Computed values

formula, symmetry, functional, remark, net spin moment [μB per atom]
Na9PdO5, R3m, r²SCAN, the magnetic order is undecided, 0.07
Tb2CH2, P-3m1, r²SCAN, 4f moments left out, 0.00